crystal, symmetry, theory, energy above hull (E_hull) [meV per atom], atomisation energy per atom [eV atom⁻¹], total DOS at the Fermi energy [per eV per atom], bare linear specific-heat coefficient γb [mJ/(mol K²)], density [g/cm3]
Ba2Ca2Rh, No. 12, r2SCAN+rVV10, 44, 3.11, 0.66, 7.80, 3.60